Simulation summary

crystal, theory, Fröhlich scattering fraction for electrons in the impurity-free crystal at 900 K [%], "ratio of the maximum n-type power factor along the best axis to the worst-axis power factor at the same carrier concentration (AMSET, 900 K)", maximum n-type power factor along the best axis at 900 K (AMSET) [μW/(cm K²)], AMSET n-type conductivity at 900 K for n = 10¹⁹ cm⁻³ [S/cm], electron mobility at n = 10¹⁹ cm⁻³ and 900 K (AMSET) [cm2/V·s]
NaCl-type CaTe, "AMSET without the carriers' screening of phonons (r2SCAN's bands fitted to HSE06's, with spin-orbit coupling)", 97, 1.0, 15.6, 23, 14